compound	space group	theory	remark	result
Fe1 Ni2 O6 Pd1	R3, #146	r2SCAN meta-GGA	-	unit cell volume (hexagonal axes, Z = 3) 294.9 Å³; volume per atom 9.830 Å³
Ge1 Mg2 O8 Sn2	C2, #5	MACE-MPA-0+D3(BJ) (machine-learned potential)	-	conventional cell volume (Z = 2) 309.9 Å³
Al1 F6 Rb1 Sn1	P1, #1	DFT (PBEsol)	-	unit cell volume (Z = 1) 143.4 Å³
BaSrZrHfO6	F-43m	MACE-MPA-0 (machine-learned potential)	-	unit cell volume 592.6 Å³; number of formula units Z 4
Pd2AgSn	Fm-3m	r2SCAN meta-GGA	-	conventional cell volume 267.4 Å³; number of atoms in the cell 16; volume per atom 16.71 Å³
Ba2 Fe1 O6 Zr1	Fm-3m, #225	DFT (PBE)	doubtful	unit cell volume 530.4 Å³; number of formula units Z 4; volume per atom 13.26 Å³
Mg7TaN2	P-6m2	r2SCAN meta-GGA	-	unit cell volume 171.1 Å³; number of formula units Z 1
As1 O4 Rh1	I41md, #109	r2SCAN+rVV10	-	cell volume V (24 atoms) 237.8 Å³; volume per atom 9.910 Å³
TiInSeS	R3m	BEEF-vdW	-	cell volume V (hexagonal axes, 12 atoms) 274.7 Å³
As2 Be1	C2/c, #15	r2SCAN meta-GGA	-	volume of the conventional unit cell 909.3 Å³; number of formula units Z 16
ScNbO4 (scandium niobate)	P-1, #2	r2SCAN meta-GGA	-	cell volume V (12 atoms) 131.9 Å³
Sr4BaO5	I4/mmm	r2SCAN+D4	-	volume of the unit cell 359.1 Å³; number of formula units Z 2; volume per atom 17.96 Å³
C2 O2 Rb1 S4 Sc1	P-1, #2	DFT (PBEsol)	-	cell volume (Z = 1) 198.4 Å³
Au	Cmcm	PET-MAD-S 1.6 (machine-learned potential)	-	unit cell volume (8 atoms) 142.8 Å³
Al5 In4 Sb9	I-4m2, #119	r2SCAN+rVV10	-	unit-cell volume (Z = 2) 1133 Å³; volume per atom 31.47 Å³
BiZn2RhO5	Pmmm	r2SCAN+rVV10	-	unit cell volume (9 atoms) 110.7 Å³
La2 Nd1 Pd4 Y1	Cm, #8	DFT (PBEsol)	-	unit-cell volume (Z = 2) 374.7 Å³
chalcopyrite copper indium diselenide	-	r2SCAN meta-GGA	-	unit cell volume 393.2 Å³; number of atoms in the cell 16; volume per atom 24.58 Å³
Zn2SSe	Pmc21	r2SCAN meta-GGA	-	volume of the conventional unit cell 168.8 Å³; number of formula units Z 2; volume per atom 21.10 Å³
Cd1 O2 Zn1	Pmc21, #26	DFT (PBEsol)	-	unit cell volume 110.1 Å³; number of formula units Z 2
Ag4 Al3 Ga1 O4 Se4	R3m, #160	PBE+D3(BJ)	-	cell volume V (hexagonal axes) 805.3 Å³; number of atoms in the cell 48; volume per atom 16.78 Å³
Y4SnBi2	I-42d	r2SCAN+rVV10	-	unit-cell volume (28 atoms) 810.9 Å³
La2Pd2Ga3	C2/m	r2SCAN meta-GGA	-	volume of the conventional unit cell (Z = 2) 291.2 Å³; volume per atom 20.80 Å³
Ni1 S4 Ti2	C2/m, #12	r2SCAN meta-GGA	-	volume of the conventional unit cell 227.8 Å³; number of formula units Z 2; volume per atom 16.27 Å³
Au2 Y1	Cmcm, #63	r2SCAN meta-GGA	-	volume of the unit cell 255.1 Å³; number of formula units Z 4; volume per atom 21.26 Å³
CoScO3	Pnma	DFT (PBE)	-	cell volume (Z = 4) 189.0 Å³
Fe1 Hf1 Se1	F-43m, #216	PET-OMAD-S (machine-learned potential)	-	cell volume (12 atoms) 190.3 Å³; volume per atom 15.86 Å³
SrMg2H6	P-31m	PET-OMat-S+D3(BJ) (machine-learned potential)	-	volume of the conventional unit cell 113.8 Å³; number of formula units Z 1; volume per atom 12.65 Å³
Sb4 Ta5	I4/m, #87	r2SCAN meta-GGA	-	volume of the unit cell 379.8 Å³; number of atoms in the cell 18; volume per atom 21.10 Å³
Hf1 Mo1 Si6 Ti1	P2, #3	PET-MAD-S 1.6 (machine-learned potential)	-	unit cell volume (9 atoms) 128.6 Å³
Cd1 In2 La2 Mg2 Zn1	P-4m2, #115	PET-MAD-S 1.6 (machine-learned potential)	-	conventional cell volume 198.7 Å³; number of formula units Z 1; volume per atom 24.84 Å³
C2 Ta1	P6/mmm, #191	PET-OMAD-S (machine-learned potential)	-	unit cell volume (3 atoms) 26.54 Å³